Computed values

[LDA] CdZnO2 (No. 123): unit-cell volume = 44.60 Å³, number of formula units Z = 1
[PET-OMat-S (machine-learned potential)] Ag3Pt5 (No. 65): unit cell volume (16 atoms) = 260.0 Å³, volume per atom = 16.25 Å³
[r²SCAN+rVV10] Hg5AgPd6 (No. 10): conventional cell volume = 203.0 Å³, number of atoms in the cell = 12
[MS0] GaLuO3 (No. 167): cell volume V (hexagonal axes, 30 atoms) = 322.3 Å³
[HSE06] Rb2H2S (No. 139): unit cell volume = 238.8 Å³, number of formula units Z = 2
[r²SCAN+U+rVV10] arupite (Ni3(PO4)2·8H2O): cell volume = 567.6 Å³, number of formula units Z = 2, volume per atom = 7.670 Å³
[r2SCAN] BaRh4Si3 (P4/mmm): unit cell volume (Z = 1) = 145.0 Å³
[PBE] Cr4B11 (No. 160): unit cell volume (hexagonal axes, Z = 3) = 338.9 Å³
[r2SCAN] Ni2Co3Ba (No. 191): cell volume = 93.41 Å³, number of formula units Z = 1
[r2SCAN] MoZnN2 (No. 160): conventional cell volume (hexagonal axes, Z = 3) = 125.3 Å³
[MACE-MPA-0 (machine-learned potential)] Sc2Al3BN6 (P3m1): cell volume (Z = 1) = 133.9 Å³
[PBE+D3(BJ)] TaAsBr (No. 160): unit cell volume (hexagonal axes, Z = 3) = 194.0 Å³
[HSE06] Bi2Ba3S8 (No. 164): cell volume V (Z = 1) = 390.4 Å³
[r2SCAN] Pa3AsN4 (No. 63): volume of the unit cell = 538.9 Å³, number of atoms in the cell = 32
[r²SCAN+U] TiV5P6O24 (No. 1): unit cell volume (Z = 1) = 433.4 Å³
[r2SCAN] ThBa2O4 (No. 64): volume of the conventional unit cell (Z = 4) = 559.7 Å³
[HSE06] CaYCuS3 (C2/m): volume of the unit cell = 505.1 Å³, number of formula units Z = 4, volume per atom = 21.05 Å³
[r2SCAN] BeBO2F (No. 4): unit cell volume = 85.70 Å³, number of formula units Z = 2
[PET-OMat-S (machine-learned potential)] platinum (No. 139): cell volume (2 atoms) = 31.53 Å³, volume per atom = 15.76 Å³
[HSE06] HgZn2SnS4 (No. 111): conventional cell volume (Z = 1) = 195.8 Å³, volume per atom = 24.48 Å³
[HSE06] PtIr3Mo4 (No. 35): conventional cell volume = 233.2 Å³, number of formula units Z = 2
[LDA] CrTiSi4C6 (No. 25) (remark: doubtful): unit cell volume = 127.1 Å³, number of formula units Z = 1
[r2SCAN] La2Mn2O2S3 (I-4m2): cell volume (18 atoms) = 362.0 Å³
[RPBE] strontium disilicide (No. 164): unit cell volume = 73.45 Å³, number of atoms in the cell = 3, volume per atom = 24.48 Å³
[r²SCAN+rVV10] NbClF3 (No. 12): unit cell volume = 334.6 Å³, number of formula units Z = 4
[PBEsol] Ni4Al5 (No. 139): unit-cell volume = 223.8 Å³, number of atoms in the cell = 18
[MACE-MPA-0 (machine-learned potential)] AlCuLuBaO5 (No. 99): unit cell volume (9 atoms) = 115.0 Å³, volume per atom = 12.78 Å³
[r²SCAN+rVV10] K2SiAs2 (No. 72): unit cell volume (Z = 4) = 579.4 Å³
[PBEsol] Cu2Ni2Co (No. 139): unit cell volume = 107.4 Å³, number of formula units Z = 2, volume per atom = 10.74 Å³
[HSE06] Cd4Mg2Se2S3Te (No. 8): cell volume = 655.2 Å³, number of atoms in the cell = 24
[PET-OMat-S (machine-learned potential)] PtSn3Se8 (No. 166): conventional cell volume (hexagonal axes) = 978.8 Å³, number of atoms in the cell = 36
[r2SCAN] CrRhSn2 (P-4n2): unit cell volume = 336.2 Å³, number of formula units Z = 4